{"formula": "Rh2MnGa", "sg": "P4/mmm", "xc": "r²SCAN", "field gradient Vzz (Rh) [×10²¹ V/m²]": -1.69, "field gradient's asymmetry (Rh)": 0.87, "field gradient Vzz (Mn) [×10²¹ V/m²]": 1.02, "field gradient's asymmetry (Mn)": 0.95, "quadrupole coupling size (Mn) [MHz]": 8.12, "highest NQR line (Mn) [MHz]": 2.16}
{"formula": "ScPd2Ga4", "sg": "R-3m", "xc": "optPBE-vdW", "density of states within about 0.2 eV of the Fermi level [states/eV per atom]": 0.378}
{"formula": "CdGa2TeSe3", "sg": "P1", "xc": "r2SCAN+rVV10", "electrons per atom (filled shells, Cd 4d)": 10, "band centre from the valence band top (filled shells, Cd 4d) [eV]": -8.11, "electrons per atom (filled shells, Ga 4s)": 1.1, "band centre from the valence band top (filled shells, Ga 4s) [eV]": -6.99, "electrons per atom (filled shells, Ga 4p)": 1.8, "electrons per atom (filled shells, Te 5s)": 1.7}
{"formula": "Ta3C2As", "sg": "P63/mmc", "xc": "r²SCAN", "volume [Å³/atom]": 13.0}
{"formula": "crystalline PdRu on top of amorphous HfO2, with 2 O/nm² at the interface", "xc": "r2SCAN with HSE06 band edges", "remark": "a learned potential made the glass; doubtful", "hole barrier [eV]": 2.745}
{"formula": "Ta3V2BeSi3", "sg": "Pnma", "xc": "r²SCAN", "density [g/cm³]": 9.64, "energy above competing phases [meV/atom]": 116, "cohesive energy [eV/atom]": 6.18, "states at Fermi level [per eV per atom]": 0.48}
{"formula": "LaRuRh2Ga4", "sg": "R-3m", "xc": "r²SCAN", "formation energy [eV/atom]": -0.67}
{"formula": "BaMg4Ge3", "sg": "P4/mmm", "xc": "r2SCAN + SOC", "remark": "The undoped crystal's own electrons and holes change the coefficient by 10 μV/K or more up to 10²⁰ per cm³ at 300 K, up to 10²¹ at 600 K and up to 10²¹ at 900 K, and the second set's often at heavier doping and lower temperature too. Those values hang on the overlap, and on giving electrons and holes the same relaxation time. r2SCAN can close a real gap. HSE06 gives these bands no gap", "undoped conductivity over relaxation time (300 K) [×10¹⁸ per Ω m s]": 23, "undoped conductivity over relaxation time (600 K) [×10¹⁸ per Ω m s]": 28, "undoped conductivity over relaxation time (900 K) [×10¹⁸ per Ω m s]": 35}
{"formula": "Mo0.103W0.897S2", "sg": "R3m", "case": "random alloy", "xc": "r2SCAN+rVV10", "mixing energy [meV/atom]": -0.6, "interaction parameter [eV per shared site]": -0.020, "density [g/cm³]": 7.30, "volume above Vegard's law [%]": 0.1}
{"formula": "InSb2Se", "sg": "C2/m", "xc": "r2SCAN+rVV10", "elastic constant (C11) [GPa]": 29.6, "elastic constant (C12) [GPa]": 5.0, "elastic constant (C13) [GPa]": 11.6, "elastic constant (C22) [GPa]": 72.4, "elastic constant (C23) [GPa]": 21.3, "elastic constant (C33) [GPa]": 34.7}
{"formula": "HfV2N", "sg": "Cmc21", "xc": "MACE-MPA-0 (machine-learned potential)", "volume [Å³/atom]": 13.3}
{"formula": "Hg2Zn2STe3", "sg": "Pm", "xc": "PBEsol", "remark": "without LO-TO splitting", "highest zone-center phonon frequency [cm-1]": 241}
{"formula": "Li2BaGeTe4", "sg": "I-42m", "xc": "HSE06", "calculated least direct gap [eV]": 0.95, "calculated band gap with spin-orbit coupling [eV]": 0.95}
{"formula": "InSe/HgI2 bilayer", "xc": "r2SCAN+rVV10", "binding energy [meV/Å²]": 9.18, "spacing [Å]": 3.569, "interface dipole [eV]": -0.011}
{"formula": "wurtzite cadmium monosulfide", "xc": "r2SCAN+rVV10", "field gradient Vzz (Cd) [×10²¹ V/m²]": 0.43, "field gradient's asymmetry (Cd)": 0.00, "field gradient Vzz (S) [×10²¹ V/m²]": -0.066, "field gradient's asymmetry (S)": 0.00, "quadrupole coupling size (S) [MHz]": 0.110, "highest NQR line (S) [MHz]": 0.055}
{"formula": "ThPtSn", "sg": "F-43m", "case": "holes", "xc": "HSE06 + SOC", "highest power factor over relaxation time (300 K) [×10¹⁰ W/(m K² s)]": 23, "highest power factor over relaxation time (600 K) [×10¹⁰ W/(m K² s)]": 59, "highest power factor over relaxation time (900 K) [×10¹⁰ W/(m K² s)]": 87}